DFT results

[r2SCAN+rVV10] monoclinic Be2(BO3)(OH)·H2O (#9): hull distance = 0.0 meV atom⁻¹, cohesive energy per atom = 5.37 eV/atom, density = 2.09 g/cm³ [experiment: Be2(BO3)(OH)(H2O) (berborite): density 2.05 g/cm³]
[DFT (r2SCAN)] SrAg3Au2 (P6/mmm): VLT (10 nm film) = 41 %, hyperbolic bandwidth = 0.00 eV, avg. Im ε_inter for λ from 800 to 2500 nm = 10
[DFT (r2SCAN)] monoclinic Mo2Pt6Rh (#12): mean Bader effective charge QB of Mo = 1.26 e, mean Bader effective charge QB of Rh = -0.10 e, mean Bader effective charge QB of Pt = -0.40 e
[HSE06 with spin–orbit coupling] Cd2Sn2Sb3P (C2), holes: Seebeck coefficient (1e+18 cm⁻³ doping, 900 K) = -64 μV K⁻¹, Seebeck coefficient (1e+19 cm⁻³ doping, 900 K) = 291 μV K⁻¹, Seebeck coefficient (1e+20 cm⁻³ doping, 900 K) = 197 μV K⁻¹, Seebeck coefficient (1e+21 cm⁻³ doping, 900 K) = 81 μV K⁻¹
[DFT (r2SCAN)] monoclinic As2P3SSc6 (#12): CIELAB lightness L* = 69, redness (a*) = -1, CIELAB b* = 1, C*ab = 2
[DFT (r2SCAN)] Zr2Pd8Si (Immm): Zr 4d contribution to N(EF) in states per eV per Zr atom = 0.46, Pd 4d contribution to N(EF) in states per eV per Pd atom = 0.16, Si 3p contribution to N(EF) in states per eV per Si atom = 0.24
[DFT (r2SCAN)] hexagonal Pt5Sc (#189): mean atomic volume = 15.8 Å^3/atom
[r2SCAN+U] tetragonal BaCr4O12Sb2 (#87): n-type DOS effective mass = 5.7 m0, Nc at room temperature = 3.4e+20 cm^-3, energy distance to the next-lowest conduction band with the same spin orientation = 0.00 eV, valence-band hole effective mass = 11 m0, valence-band density-of-states effective mass = 12 m0, effective density of states for holes at room temperature = 1.1e+21 cm^-3